Simulation summary

Pt3Ge(101) deposited on gallium(II) sulfide (0001)
functional: r²SCAN+rVV10
remark: this method failed a lab check: work of separation
separation work: 0.54 J m⁻²

Rb3La2YS6 in #12
functional: r²SCAN+rVV10 shifted to the HSE06 gap
direct-transition absorption onset at α = 1 × 10⁴ cm⁻¹: 3.72 eV
calculated energy difference ΔE (absorption onset minus band gap): 0.31 eV
direct-transition absorption onset at α = 10 × 10⁴ cm⁻¹: 3.85 eV
absorption coefficient at 589 nm from direct transitions: 0.00 per μm
maximum theoretical PV efficiency for a 0.5-micrometer-thick absorber (direct absorption only): 0.5 %